Simulation summary

Li<sub>2</sub>AgRhBr<sub>6</sub> (space group R3); r2SCAN shifted to the HSE06 gap; calculated onset above band gap: 0.08 eV; onset of direct absorption at 10 per μm: 2.78 eV; direct absorption at 589 nm: 0.00 per μm; efficiency of an ideal solar cell 0.5 μm thick by direct absorption: 11.0 %
LaPrS3 (space group Pnma); r2SCAN+rVV10; lattice thermal conductivity in its best direction at 300 K by the Boltzmann equation in r2SCAN: 4.20 W/(m K)
La<sub>3</sub>AsO<sub>3</sub> (space group C2/m), at 300 K; r2SCAN; frequency below which heat is carried in 100 nm grains (50%): 66 cm-1; frequency below which heat is carried in 100 nm grains (90%): 164 cm-1
Ag(100) (Fm-3m)/Rb<sub>2</sub>HgO<sub>2</sub>(001) (I4/mmm) junction; r2SCAN+rVV10 (remark: this method failed a lab check: work of separation); work of separation: 0.311 J/m²